Computed values

r2SCAN meta-GGA predicts that LiGaGeSiN4 (Pc) has a total magnetic moment per formula unit of 0.00 μB.
r²SCAN+rVV10 predicts that In2Te3 (Imm2) has a magnetic moment per formula unit of 0.00 μB.
r2SCAN meta-GGA gives In4S3 (Pnnm) a magnetic moment of 0.00 μB per formula unit.
r2SCAN meta-GGA gives InGaCuO4 (R3m) a magnetic moment per formula unit of 1.01 μB.
r²SCAN+rVV10 predicts that TiRuSi2Se6 (R3) has a total magnetic moment of 0.00 μB per formula unit.
r2SCAN meta-GGA gives Pb4PrTe5 (R-3m) (remark: 4f moments left out) a M_tot of 0.00 μB per formula unit.
rev-vdW-DF2 predicts that MoMnSe4 (C2/m) (remark: another spin order may be lower) has a magnetic moment of 1.86 μB per formula unit.
r2SCAN meta-GGA gives AgAl2NbCo8 (P3m1) (remark: another spin order may be lower) a total spin moment of 12.01 μB per formula unit.